Calculated properties

[PBE0] Ba3La8AgF32 in P1: E_form = -4.07 eV atom⁻¹
[PBEsol] Mg2Zn4Se4TeS in Cm: E_form = -0.79 eV atom⁻¹
[r2SCAN] Rb2LiGaF6 in Fm-3m: E_form = -3.09 eV atom⁻¹
[r2SCAN+rVV10] K2NiVSe4 in Fddd: E_form = -1.01 eV atom⁻¹
[r2SCAN+rVV10] C14H7Cl2FN2O3 in P-1: E_form = -0.22 eV atom⁻¹
[HSE06+D3] PbSe2 in P-3m1: E_form = -0.09 eV atom⁻¹
[r2SCAN] Y4PdGa12 in Im-3m: E_form = -0.64 eV atom⁻¹
[PBEsol] Cu2C2N2SeO in P3m1: E_form = 0.14 eV atom⁻¹